Calculated properties

According to r2SCAN meta-GGA, monoclinic Ge2HfO6 in C2/c has a magnetic moment per formula unit of 0.00 μB.
According to r2SCAN meta-GGA, monoclinic ScSi16Zr15 in Cm has a net magnetic moment per formula unit of 0.00 μB.
At the r2SCAN meta-GGA level, orthorhombic BrI3Mn4O2 in Amm2 shows a total spin moment of 0.00 μB/formula unit.
According to r2SCAN meta-GGA, rhombohedral Ge7Ir3Tm in R-3c (remark: 4f moments left out) has a total magnetic moment of 0.00 μB/formula unit.
According to r2SCAN meta-GGA, tetragonal Co4Ga5Rh in P4/mmm has a magnetic moment of 0.00 μB/formula unit.
According to r2SCAN meta-GGA, cubic GeMn2Rh in F-43m has a total magnetic moment per formula unit of 0.31 μB.
According to HSE06 hybrid DFT, cubic ruthenium dioxide in Pa-3 (remark: in its own antiferromagnetic order) has a total magnetic moment of 0.00 μB per formula unit.
According to r2SCAN+rVV10, triclinic As2In6SSe5 in P1 has a net moment of 0.00 μB/formula unit.